DFT results

ZnPdLa2As2O2 [P-4m2, no. 115], under uniaxial strain of -0.8% in the [100] direction
functional: MACE-MPA-0 (machine-learned potential)
volume per atom: 18 Å³/atom

AlSb (110) covered by K2PtCl6 (111)
functional: r2SCAN+rVV10 with HSE06 band edges
ΔEv (K2PtCl6 relative to AlSb): -2.18 eV
ΔEc (K2PtCl6 relative to AlSb): -0.813 eV

HoVO3 [Pnma]
functional: r2SCAN+U
remark: without LO-TO splitting
top zone-centre optical mode: 701 1/cm

GaSi3C3N [Pmm2]
functional: G0W0@r2SCAN (with r2SCAN's spin-orbit coupling added)
calculated minimum direct band gap (G0W0+SOC): 2.79 eV
calculated Eg,dir − Eg (G0W0+SOC): 0.15 eV

Mg5TeSe4 [I-4m2, no. 119]
functional: r2SCAN+rVV10
κL along a at room temperature (BTE, r2SCAN): 13.49 W/mK
κph(300 K) parallel to b from the Peierls–Boltzmann equation at the r²SCAN level: 13.49 W/mK
κph ∥ c (300 K, BTE, r2SCAN): 7.44 W/mK
mean free path above which phonons carry half of the heat at room temperature (Boltzmann transport, r²SCAN): 60.4 nm
lattice contribution to the thermal conductivity at room temperature (directional average, single isotope per element, r2SCAN + BTE): 12.27 W/mK
four-phonon contribution to the total scattering rate of heat-carrying phonons at room temperature (dispersion-corrected r2SCAN): 17.1 %

Ga2BaSe2Te2 [Cccm, no. 66]
functional: PBEsol
CBM effective mass: 0.31 mₑ

Sb2S6O21 [P-1, no. 2], N-for-O substitution (N_O), 2i site, fractional coordinates 0.38, 0.09, 0.09, growth regime where this defect forms most readily
functional: r2SCAN+rVV10 with HSE06 band edges
formation energy in the +1 charge state with the Fermi level at the valence band maximum: 2.71 eV
formation energy in the 0 charge state with the Fermi level at the valence band maximum: 3.27 eV
formation energy in the -1 charge state with the Fermi level at the valence band maximum: 4.67 eV

Os (0001)/BAs (110)
functional: r2SCAN+rVV10
minimum atom–atom distance between film and substrate: 2.22 Å
potential step due to the interface dipole: 0.440 eV